Cs₃Sb [Pm3̄m] was studied in DFT (r2SCAN), where its density equals 4.27 g/cm³, its energy above competing phases equals 168 meV/atom, its cohesive energy equals 1.51 eV/atom and its states at Fermi level equals 0.77 per eV per atom. Experimentally, Cs3Sb (phase not stated) has a density of 4.54 g/cm³ (X-ray density). Within DFT (r2SCAN), TiAgAl2 [I-4m2] is found to have an elastic Debye temperature of 419.8 K. YReSi [P6̄2m] was studied in DFT (r2SCAN), where its volume equals 18 Å³ per atom. Within DFT (r2SCAN), NaBiGa₂O₆ [R3] is found to have a formation energy of -1.6 eV per atom. Sr₂SnSe₄ [I4₁/a] was studied in DFT (r2SCAN), where its density equals 4.01 g/cm³, its energy above competing phases equals 7 meV/atom and its cohesive energy equals 3.96 eV/atom. zinc-doped InAs with a dopant concentration of 10^19.7 cm⁻³, annealed at 375 °C after growth at 800 °C, an anion share of 0.5 and a hydrogen partial pressure of 10^−2.5 bar was studied in r2SCAN, where its log10 of the holes per cm³ equals 19.70, its log10 of the compensating charge per cm³ equals 16.06, its log10 of the solubility per cm³ equals 20.50 and its supersaturation equals -0.315 eV. Within r2SCAN+U+rVV10, ZnMn₃O₂Cl₄ [C2] is found to have a density of 3.80 g/cm³. Within DFT (r2SCAN), ThGe₂N₄ [I4̄] is found to have a formation energy of -0.7 eV per atom. Within DFT (r2SCAN), NiAsP [Cc] is found to have a density of 5.63 g/cm³ and a cohesive energy of 3.91 eV/atom. BaCaHg [I4mm] (wavelength: 532, thickness: 10) was studied in DFT (PBEsol), where its least plasma energy over polarisations equals 3.41 eV, its reflectance at 532 nm equals 59 %, its plasmonic quality −ε1/ε2 at 532 nm equals 0.74, its lightness L* equals 82, its redness a* equals 1 and its yellowness b* equals 4. SnGe₂O₆ [P312] was studied in hybrid DFT (HSE06), where its volume equals 10 Å³ per atom. Within DFT (r2SCAN), Li4PdN2 [Immm] is found to have a shear modulus of 28 GPa and a Young's modulus of 71 GPa.